formula & space group & theory & result \\
\hline
Sc2Hf8Sn2N9 & P4/mmm & r2SCAN & volume of the unit cell (Z = 1) 287.7 Å³; volume per atom 13.70 Å³ \\
Fr3HBrCl & C2/m & PBEsol & volume of the unit cell 1005 Å³; number of formula units Z 4 \\
MgHg2SSe2 & Cmc21 & PET-MAD-S 1.6 (machine-learned potential) & volume of the unit cell (Z = 4) 655.2 Å³; volume per atom 27.30 Å³ \\
PbSnO₂S & #123 & SevenNet-0 (machine-learned potential) & volume of the unit cell (Z = 1) 86.96 Å³ \\